intermetallic AgNi3AuSn (space group R3m) by GGA-PBEsol (remark: doubtful: the cell and its end members may not have kept one structure) → AgNi4Sn–AgAu4Sn mixing energy (F-43m endmembers as reference) 42.15 meV atom⁻¹